First-principles data

According to HSE, Tm on Hg's site in AgCuHgGeS4 (I-4) (remark: 4f levels left out) has a transition level above valence band (+1/0) of 1.04 eV and a transition level below conduction band (+1/0) of 0.00 eV.